Simulation summary

We ran r2SCAN+SOC on CaSrCl2Br2 (space group No. 2) (remark: doubtful: it includes the strain energy of another functional's geometry) and found that its energy of mixing from SrClBr and CaClBr in the P21/m structure is 3.981 meV/atom.